r2SCAN run on Au4Sc3 [I4/mmm, tetragonal] finished: shear modulus = 46.9 GPa, modulus of elasticity = 123 GPa, Poisson's ratio = 0.31, calculated density = 11.4 g cm⁻³, bulk modulus of elasticity = 109 GPa, elastic anisotropy (universal index) = 0.93
r2SCAN run on ordered Ba0.5Ca0.5Al2 [P-3m1, trigonal] finished: bulk elastic modulus = 50 GPa
r2SCAN run on PdCa2Si3 [P6/mmm, hexagonal] finished: R(450 nm) = 42 %, R(550 nm) = 41 %, R(633 nm) = 36 %, R(650 nm) = 35 %
r2SCAN with HSE06 band edges run on NbLi7O6 [R3, rhombohedral], O vacancy, 9b (0.05 0.68 0.1), allowed μi giving the lowest defect E_form (remark: The perfect crystal gains by a distortion that a defect or a carrier set off in another calculation, so it is probably unstable at 0 K, and these numbers are for the undistorted form) finished: formation energy (charge +2, Fermi level at VBM) = -5.25 eV, formation energy (charge +1, Fermi level at VBM) = -2.00 eV, formation energy (charge 0, Fermi level at VBM) = 2.09 eV, formation energy (charge -1, Fermi level at VBM) = 6.80 eV
r2SCAN run on strontium disulfate [P-1, triclinic] finished: elastic stiffness constant C11 = 32.7 GPa, elastic stiffness constant C12 = 18.1 GPa, elastic stiffness constant C13 = 20.3 GPa, elastic stiffness constant C22 = 23.6 GPa, elastic stiffness constant C23 = 20.0 GPa, elastic stiffness constant C33 = 30.5 GPa
r2SCAN+rVV10 with HSE06 band edges run on CuAu-I In0.5Al0.5As, C dopant on an As site, defect formation energy minimized over growth conditions finished: formation energy (charge 0, Fermi level at VBM) = 2.45 eV, formation energy (charge -1, Fermi level at VBM) = 2.49 eV
PET-OMat-S (machine-learned potential) run on ordered Lu2Se1.5S1.5 [Pmc2_1, orthorhombic] finished: formation energy from the elements = -1.9 eV atom⁻¹
r2SCAN run on YMg4Pd [Pmma] finished: calculated density = 3.63 g cm⁻³, formation energy with respect to competing phases = 16 meV per atom, cohesive energy Ec = 2.86 eV atom⁻¹, DOS at EF = 0.51 per eV per atom
r2SCAN+rVV10 with HSE06 band edges run on GaSc3Te6 [Cmc2_1, orthorhombic], N dopant on a Te site, 8b (0.16 0.04 0.3), allowed μi giving the lowest defect E_form finished: formation energy (charge +1, Fermi level at VBM) = 1.50 eV, formation energy (charge -1, Fermi level at VBM) = 2.08 eV
r2SCAN+rVV10 run on PbGeAs2(102) [I-42d, tetragonal] finished: surface energy γ = 0.4 J/m2
r2SCAN run on Ca2PtZn4Ga3 [P-4m2] finished: R(450 nm) = 54 %, R(550 nm) = 65 %, R(633 nm) = 61 %, R(650 nm) = 62 %
r2SCAN+U run on Al4NiMgO8 [R3m, rhombohedral] finished: bulk elastic modulus = 208 GPa